- YbIrIn5 [P4/mmm]: r2SCAN meta-GGA formation enthalpy -0.46 eV/atom
- NaLiAgSn [F-43m]: PBEsol with the coupling to phonons electronic specific heat coefficient γ 4.16 mJ/(mol K²)